First-principles data

With LDA, we obtain for IrNiCuAl3 (Cmcm) a unit-cell volume (Z = 4) of 304.9 Å³ and a volume per atom of 12.71 Å³.

With PBE+U, we obtain for TiO2 (Pnma) a volume of the unit cell of 213.4 Å³, a number of atoms in the cell of 12 and a volume per atom of 17.78 Å³.

With PBEsol, we obtain for MnFe2C (P21/c) a unit cell volume of 139.1 Å³, a number of atoms in the cell of 16 and a volume per atom of 8.697 Å³.

Calculations on Nb5W (P4/mmm) with r2SCAN yield a volume of the conventional unit cell of 105.5 Å³ and a number of formula units Z of 1.

Calculations on VCrIr6 (P4/mmm) with SevenNet-l3i5 (machine-learned potential) yield a unit cell volume of 112.4 Å³ and a number of atoms in the cell of 8.

With MS1, we obtain for LaSe2 (C2/m) a cell volume V (12 atoms) of 357.8 Å³.

Calculations on InNb3 (Pm-3n) with PET-MAD-S 1.6 (machine-learned potential) yield a unit cell volume (8 atoms) of 150.5 Å³.

With MACE-MPA-0 (machine-learned potential), we obtain for MgZr2In (Fmmm) a cell volume V of 353.3 Å³, a number of atoms in the cell of 16 and a volume per atom of 22.08 Å³.

With r2SCAN, we obtain for Ag4OF2 (C2/m) a volume of the unit cell (14 atoms) of 200.1 Å³ and a volume per atom of 14.29 Å³.

Calculations on wurtzite GaN (P63mc) with r2SCAN yield a volume of the conventional unit cell of 45.48 Å³, a number of atoms in the cell of 4 and a volume per atom of 11.37 Å³.

Calculations on C18H12N4 (P-1) with PET-OMat-S+D3(BJ) (machine-learned potential) yield a conventional cell volume (Z = 1) of 359.2 Å³.

Calculations on chalcopyrite ZnSiSb2 with r2SCAN+D3(BJ)-ATM yield a conventional cell volume of 433.6 Å³ and a number of atoms in the cell of 16.